First-principles data

## Na4PdPtSe4 (space group No. 8)
SevenNet-0 (machine-learned potential) results
unit cell volume (Z = 2): 466.1 Å³

## BaSr2Sn3O9 (space group No. 123)
optB88-vdW results
cell volume (Z = 1): 214.3 Å³

## Au5Cu3 (space group No. 107)
PBEsol results
remark: doubtful: two programs disagree under PBEsol
volume of the conventional unit cell (Z = 2): 239.8 Å³
volume per atom: 14.98 Å³

## TiNiTe4 (space group No. 10)
PBE results
unit cell volume: 160.6 Å³
number of atoms in the cell: 6

## rock-salt TaC (space group Fm-3m)
PBE results
cell volume V (8 atoms): 89.83 Å³
volume per atom: 11.23 Å³

## La3ZrO (space group No. 221)
r2SCAN results
unit cell volume (5 atoms): 132.0 Å³

## LaTcO5 (space group No. 141)
r2SCAN results
cell volume V (Z = 8): 1005 Å³
volume per atom: 17.94 Å³

## WNbS4 (space group P-6m2)
rev-vdW-DF2 results
cell volume V: 111.5 Å³
number of atoms in the cell: 6
volume per atom: 18.58 Å³

## ZrSi3C2Ge2 (space group R3m)
PET-OMAD-S (machine-learned potential) results
cell volume (hexagonal axes, 24 atoms): 356.6 Å³

## Pt8Zn2Sb (space group C2/m)
r2SCAN results
cell volume: 341.7 Å³
number of formula units Z: 2

## WPd7 (space group No. 225)
r2SCAN results
unit cell volume (Z = 4): 475.5 Å³

## TaMoTe2S2 (space group No. 164)
r2SCAN+rVV10 results
volume of the conventional unit cell: 269.5 Å³
number of formula units Z: 2

## Nb2Mo2Se6TeS (space group No. 156)
LDA results
conventional cell volume: 244.9 Å³
number of formula units Z: 1

## Ce4Mn4SiGe3 (space group I4mm)
PET-OMat-S (machine-learned potential) results
unit cell volume (24 atoms): 462.8 Å³

## Cd3HgTe4 (space group Amm2)
PBEsol results
unit cell volume: 548.9 Å³
number of formula units Z: 2

## CsNbOBrCl3 (space group No. 1)
r2SCAN-L results
cell volume V (7 atoms): 195.8 Å³

## TiW2NbC2 (space group Pm)
PBEsol results
cell volume V: 75.96 Å³
number of formula units Z: 1

## AlOF (space group No. 160)
r2SCAN+D4 results
volume of the unit cell (hexagonal axes, 36 atoms): 364.3 Å³
volume per atom: 10.12 Å³

## Pb2GeSe2Te (space group No. 156)
HSE06 results
volume of the conventional unit cell: 173.9 Å³
number of atoms in the cell: 6
volume per atom: 28.98 Å³

## Sn2GeSe6 (space group No. 148)
r2SCAN+rVV10 results
conventional cell volume (hexagonal axes, Z = 3): 681.3 Å³
volume per atom: 25.23 Å³

## ZrGeTe4 (space group No. 36)
r2SCAN results
unit cell volume: 754.1 Å³
number of atoms in the cell: 24
volume per atom: 31.42 Å³

## Pd2Zn3Al2 (space group No. 12)
r2SCAN results
unit cell volume: 198.3 Å³
number of atoms in the cell: 14

## Cs2Tl8LuAl9Ge10O40 (space group P-4)
HSE06 results
volume of the unit cell (70 atoms): 1345 Å³

## L10 TaIr
r2SCAN-L results
unit cell volume: 32.16 Å³
number of formula units Z: 1